Simulation summary

Formula; Space group; Method; Remark; Result
GeAs₂O₅; #82; DFT (PBE); -; "unit cell volume 813.1 Å³; number of formula units Z 4; volume per atom 25.41 Å³"
La3Cd2Al7; R-3m; r2SCAN meta-GGA; -; "unit cell volume (hexagonal axes, Z = 3) 789.8 Å³; volume per atom 21.94 Å³"
zinc-blende mercury telluride; -; r2SCAN+rVV10; -; "unit cell volume 277.9 Å³; number of formula units Z 4"
W₂Se₃Te; #156; rev-vdW-DF2; -; "unit cell volume 130.4 Å³; number of formula units Z 1; volume per atom 21.73 Å³"
CaZn4Te5; P3m1; r2SCAN+rVV10; -; unit cell volume (Z = 2) 613.2 Å³
ordered CdS₀.₂Se₀.₆Te₀.₂; #107; HSE06 hybrid DFT; -; "unit cell volume 475.5 Å³; number of atoms in the cell 20"
lead zinc telluride (PbZnTe₂); #187; optB88-vdW; -; "unit cell volume 316.4 Å³; number of formula units Z 2"
intermetallic Al₃NbMo₄; #123; DFT (PBEsol); -; unit cell volume (Z = 1) 123.8 Å³
rock-salt CsBr; Fm-3m; r2SCAN+rVV10; -; "unit cell volume 376.8 Å³; number of atoms in the cell 8"
ordered Si₁.₅Ge₁.₅N₄; #9; r2SCAN+rVV10; -; "unit cell volume (56 atoms) 633.0 Å³; volume per atom 11.30 Å³"
intermetallic Hf₂RuNi; #123; PET-OMat-S (machine-learned potential); -; unit cell volume (4 atoms) 66.23 Å³
titanium tantalum carbide (Ti₂TaC₂); #186; r2SCAN meta-GGA; -; "unit cell volume 121.9 Å³; number of atoms in the cell 10; volume per atom 12.19 Å³"
intermetallic NbCo₂Pt; #123; r2SCAN-L; -; "unit cell volume 53.29 Å³; number of atoms in the cell 4"
ordered Hg₀.₂Zn₀.₈Se₀.₄Te₀.₆; #160; MACE-MPA-0 (machine-learned potential); -; "unit cell volume (hexagonal axes, 30 atoms) 862.9 Å³; volume per atom 28.76 Å³"
silver hafnium sulfide (AgHf₄S₈); #216; r2SCAN meta-GGA; -; "unit cell volume 1169 Å³; number of formula units Z 4"
C₂₈H₂₆Si₂; #2; rVV10; doubtful: the cell isn't fully relaxed; "unit cell volume (Z = 1) 583.7 Å³; volume per atom 10.42 Å³"